Simulation summary

Task: estimate the r2SCAN and r2SCAN+rVV10 result for InPSeS3 (P1) (remark: signs depend on the cell's orientation).
Answer: ions' part of the Pockels coefficient (r52) 1.63 pm/V, ions' part of the Pockels coefficient (r41) 1.45 pm/V, ions' part of the Pockels coefficient (r63) 1.05 pm/V, ions' part of the Pockels coefficient (r13) 0.82 pm/V, ions' part of the Pockels coefficient (r23) -0.86 pm/V and ions' part of the Pockels coefficient (r51) 0.93 pm/V

Task: estimate the DFT-r2SCAN result for Pb4ZrTi3O12 (I4mm) (remark: signs depend on the cell's orientation).
Answer: ions' part of the Pockels coefficient (r51) -22.4 pm/V, ions' part of the Pockels coefficient (r13) -5.81 pm/V and ions' part of the Pockels coefficient (r33) -3.92 pm/V